monoclinic Sc2MgGeP4 in Pm; r2SCAN+rVV10; cell volume: 1439 Å³; number of formula units Z: 9; volume per atom: 19.98 Å³
tetragonal PdIrGe in P4/nmm; DFT (PBEsol); conventional cell volume (Z = 2): 92.24 Å³
cubic antimony sulfide in I-43d; DFT (r2SCAN); volume of the conventional unit cell (Z = 8): 1254 Å³
Ti4Ge3N8 in R-3m; DFT (r2SCAN); conventional cell volume (hexagonal axes, Z = 3): 471.6 Å³
EuCd2Sb2 in P-3m1; PET-OMat-S (machine-learned potential); conventional cell volume: 152.2 Å³; number of formula units Z: 1; volume per atom: 30.44 Å³
monoclinic Zn2SeCl2 in C2/m; r2SCAN+rVV10; cell volume (10 atoms): 201.9 Å³
GdFeSi in P4/nmm; DFT (PBEsol); cell volume V (6 atoms): 104.4 Å³; volume per atom: 17.40 Å³
cubic ScNi5 in F-43m; DFT (r2SCAN); unit cell volume (Z = 4): 292.3 Å³; volume per atom: 12.18 Å³
rhombohedral MgSiH6 in R-3; DFT (PBEsol); conventional cell volume (hexagonal axes, 24 atoms): 196.1 Å³
tetragonal cadmium diarsenide in I4122; DFT (PBEsol); cell volume V (Z = 4): 295.9 Å³
Ti2InN MAX phase; DFT (r2SCAN); cell volume (Z = 2): 114.5 Å³
trigonal Sn7Si in P3m1; SCAN; conventional cell volume: 265.0 Å³; number of formula units Z: 1
trigonal Hf2TiSe3Te3 in P3m1; rev-vdW-DF2; unit cell volume (9 atoms): 236.7 Å³; volume per atom: 26.30 Å³
LiAlC4N4 in P-43m; DFT (PBEsol); unit cell volume (Z = 1): 209.7 Å³
orthorhombic Sn2CuO3 in Cmm2; DFT-LDA; unit cell volume (Z = 4): 380.9 Å³
YFe3 in R-3m; DFT-LDA; unit-cell volume (hexagonal axes, Z = 9): 488.9 Å³; volume per atom: 13.58 Å³
trigonal Bi4Sb2S3 in P-3m1; DFT-LDA; conventional cell volume (Z = 1): 244.1 Å³
hexagonal ErLuNi2I in P63mc; DFT (r2SCAN); volume of the unit cell (10 atoms): 223.3 Å³; volume per atom: 22.33 Å³
monoclinic ordered Si0.5Sn0.5O2 in P21/c; DFT (PBEsol); volume of the unit cell: 118.2 Å³; number of atoms in the cell: 12
Ba8V15ReO40(SeO3)8 in Pm; DFT (r2SCAN); unit cell volume (Z = 1): 1367 Å³; volume per atom: 14.24 Å³
rhombohedral Mo2As2O in R-3m; DFT (PBEsol); cell volume V (hexagonal axes, 15 atoms): 293.2 Å³
tetragonal SrPt2GaAl in I-4m2; DFT (PBEsol); unit-cell volume (10 atoms): 195.7 Å³; volume per atom: 19.57 Å³
monoclinic Sn3TeSeI2 in Cm; DFT-LDA; volume of the conventional unit cell (14 atoms): 468.7 Å³; volume per atom: 33.48 Å³
monoclinic Bi4SeTe5 in C2/m; SevenNet-0+D3(BJ) (machine-learned potential); volume of the unit cell: 651.7 Å³; number of formula units Z: 2
KGaPo2 in I4/mcm; DFT (r2SCAN); volume of the conventional unit cell (Z = 4): 560.8 Å³
rhombohedral ordered GaTe0.5Se0.5 in R3m; rev-vdW-DF2; cell volume (hexagonal axes, 12 atoms): 335.8 Å³
hexagonal MgAuSn in P63mc; DFT (r2SCAN); conventional cell volume (6 atoms): 133.6 Å³; volume per atom: 22.27 Å³
tetragonal CaV2O4 in I41/a; DFT (r2SCAN); cell volume V: 319.5 Å³; number of formula units Z: 4
orthorhombic TaNbN2 in Pmm2; DFT (PBE); conventional cell volume: 43.51 Å³; number of formula units Z: 1; volume per atom: 10.88 Å³
cubic tetracalcium trialuminate in I-43m; rigid-ion Morse (force field); unit cell volume (46 atoms): 672.1 Å³
tetragonal Pt2Ni3Al5 in P4/mmm; MACE-MPA-0 (machine-learned potential); volume of the unit cell (Z = 1): 130.2 Å³
triclinic C22H28Ag2N4O10S2 in P-1; r2SCAN+rVV10; cell volume V: 656.2 Å³; number of atoms in the cell: 68